DFT results

Within r2SCAN, LaScGe (space group I4/mmm) is found to have a second-order elastic constant C11 of 117 GPa, a second-order elastic constant C12 of 43.0 GPa, a second-order elastic constant C13 of 33.4 GPa, a second-order elastic constant C33 of 127 GPa, a second-order elastic constant C44 of 36.5 GPa and a second-order elastic constant C66 of 62.6 GPa.